- V2Nb2Ge3 (R-3m): PBEsol unit cell volume (hexagonal axes, Z = 3) 338.5 Å³, volume per atom 16.12 Å³
- TiSiO₄ (F4̄3m, #216): r2SCAN unit cell volume 493.1 Å³, number of atoms in the cell 24, volume per atom 20.55 Å³
- AgNbO₃ (R3̄, #148): SevenNet-l3i5 (machine-learned potential) unit cell volume (hexagonal axes, Z = 6) 426.8 Å³, volume per atom 14.23 Å³
- Lu4O3S3 (Pm): PBEsol unit cell volume 173.9 Å³, number of formula units Z 1, volume per atom 17.39 Å³
- InPS₄ (I4̄, #82): LDA unit cell volume (Z = 2) 271.0 Å³
- TaWSi3C5 (P3m1): PBEsol unit cell volume 115.2 Å³, number of formula units Z 1
- W4MoSi (P4/nmm): r2SCAN unit cell volume 183.0 Å³, number of atoms in the cell 12
- ZrPdNiAl (F-43m): r2SCAN+rVV10 unit cell volume 244.5 Å³, number of atoms in the cell 16